Task: estimate the r2SCAN+rVV10 result for the zinc manganese chromium telluride ZnMnCr4Te8 (F-43m).
Answer: mean net atomic charge of Zn from Bader analysis 0.59 e, mean net atomic charge of Mn from Bader analysis 0.95 e, mean net atomic charge of Cr from Bader analysis 1.04 e and mean net atomic charge of Te from Bader analysis -0.71 e

Task: estimate the r2SCAN+U result for the cobalt fluoride Co2F5 (Cc).
Answer: mean net atomic charge of Co from Bader analysis 1.78 e and mean net atomic charge of F from Bader analysis -0.71 e